{"formula": "Co4CuNi3", "sg": "P-4m2", "xc": "DFT-r2SCAN", "remark": "another spin order may be lower", "magnetic moment [μB/formula unit]": 9.11}
{"formula": "Mn3NNi", "sg": "Pm-3m", "xc": "DFT-PBEsol", "remark": "doubtful; other calculations of this phase find no net moment", "magnetic moment [μB/formula unit]": 7.18}
{"formula": "rhombohedral O3V2", "xc": "DFT (LDA)", "magnetic moment [μB/formula unit]": 0.00}
{"formula": "Fe6Ga6Ti", "sg": "Immm", "xc": "DFT-r2SCAN", "magnetic moment [μB/formula unit]": 13.76}
{"formula": "AsInNi3", "sg": "Pbcm", "xc": "DFT-r2SCAN", "magnetic moment [μB/formula unit]": 0.00}
{"formula": "alabandite (MnS)", "xc": "DFT-r2SCAN", "remark": "not the ground state", "magnetic moment [μB/formula unit]": 4.97}
{"formula": "Mn2CrVTe4", "sg": "C2/c", "xc": "DFT-r2SCAN", "remark": "the magnetic order is undecided", "magnetic moment [μB/formula unit]": 1.00}
{"formula": "Fe2Gd2O3Se2", "sg": "I4/mmm", "xc": "DFT-PBEsol", "remark": "another spin order may be lower", "magnetic moment [μB/formula unit]": 20.70}
{"formula": "CW9", "sg": "P1", "xc": "DFT-r2SCAN", "magnetic moment [μB/formula unit]": 0.00}
{"formula": "Be2W", "sg": "Fd-3m", "xc": "DFT-PBEsol", "magnetic moment [μB/formula unit]": 0.00}
{"formula": "Cs3Se4V", "sg": "Pnma", "xc": "DFT-r2SCAN", "magnetic moment [μB/formula unit]": 0.00}
{"formula": "Bi2NiO6Tc", "sg": "C2/c", "xc": "r2SCAN+U", "remark": "the magnetic order is undecided", "magnetic moment [μB/formula unit]": 1.0}